{"compound": "TaAu", "space_group": "Pmmn, No. 59", "method": "DFT-LDA", "cell volume (Z = 2) [Å³]": 67.73}
{"compound": "W2CSi", "space_group": "R-3m, No. 166", "method": "PET-OMat-S (machine-learned potential)", "cell volume (hexagonal axes, 12 atoms) [Å³]": 156.8}
{"compound": "Sr6ZnHf(BO3)6", "space_group": "R-3", "method": "r²SCAN", "cell volume (hexagonal axes, 96 atoms) [Å³]": 1168, "volume per atom [Å³]": 12.17}
{"compound": "GdSc3S6", "space_group": "P21/m", "method": "r²SCAN", "cell volume [Å³]": 410.0, "number of formula units Z": 2}
{"compound": "ScV5Ru6", "space_group": "Cmmm", "method": "r²SCAN", "cell volume [Å³]": 333.4, "number of formula units Z": 2}
{"compound": "CsPO2N2H4", "space_group": "P43212, No. 96", "method": "r²SCAN", "cell volume (40 atoms) [Å³]": 485.2}
{"compound": "SiCO4", "space_group": "C2221, No. 20", "method": "GGA-PBEsol", "cell volume (Z = 4) [Å³]": 243.8, "volume per atom [Å³]": 10.16}
{"compound": "weberite-type La3TaO7", "method": "HSE", "cell volume [Å³]": 658.2, "number of atoms in the cell": 44, "volume per atom [Å³]": 14.96}
{"compound": "Cu2Pd3Te4", "space_group": "P4mm, No. 99", "method": "r2SCAN+rVV10", "cell volume (Z = 1) [Å³]": 194.2}
{"compound": "CaCd3Se2Te2", "space_group": "P3m1, No. 156", "method": "HSE", "cell volume (Z = 1) [Å³]": 271.5}
{"compound": "AlGaP2", "space_group": "P4/mmm, No. 123", "method": "SevenNet-l3i5 (machine-learned potential)", "cell volume [Å³]": 65.39, "number of formula units Z": 1}
{"compound": "CuPt", "space_group": "P4/mmm", "method": "LAK", "cell volume (2 atoms) [Å³]": 28.44}
{"compound": "tetragonal SrSnO3", "space_group": "I4/mcm", "method": "GGA-PBEsol", "cell volume (20 atoms) [Å³]": 265.3, "volume per atom [Å³]": 13.27}
{"compound": "W3MoMn8", "space_group": "P3m1, No. 156", "method": "r²SCAN", "cell volume [Å³]": 155.9, "number of formula units Z": 1}
{"compound": "CuGeF7", "space_group": "Imma, No. 74", "method": "r²SCAN", "cell volume [Å³]": 458.3, "number of formula units Z": 4}
{"compound": "YSe", "space_group": "P63mc", "method": "SCAN", "cell volume [Å³]": 127.1, "number of formula units Z": 2}
{"compound": "YCuGa5", "space_group": "P4/mmm, No. 123", "method": "HSE", "cell volume (7 atoms) [Å³]": 126.8, "volume per atom [Å³]": 18.11}
{"compound": "tetragonal YNbO4", "method": "MACE-MPA-0 (machine-learned potential)", "cell volume [Å³]": 311.2, "number of formula units Z": 4, "volume per atom [Å³]": 12.97}
{"compound": "Eu3In2P4", "space_group": "Pnnm, No. 58", "method": "r²SCAN", "cell volume (Z = 2) [Å³]": 455.0}
{"compound": "In4Ga2Sb3As3", "space_group": "Cm", "method": "PET-OMAD-S (machine-learned potential)", "cell volume [Å³]": 703.4, "number of atoms in the cell": 24}
{"compound": "Ca5Sb4", "space_group": "Cmce, No. 64", "method": "r2SCAN+rVV10", "cell volume [Å³]": 1089, "number of formula units Z": 4}
{"compound": "HfOsSi", "space_group": "Ima2, No. 46", "method": "r²SCAN", "cell volume [Å³]": 559.8, "number of formula units Z": 12}
{"compound": "CaSn3Se3S", "space_group": "Pm-3m, No. 221", "method": "r²SCAN", "cell volume [Å³]": 211.0, "number of atoms in the cell": 8}
{"compound": "RuPtNi2Al4", "space_group": "P4mm, No. 99", "method": "r2SCAN+rVV10", "cell volume [Å³]": 101.8, "number of atoms in the cell": 8}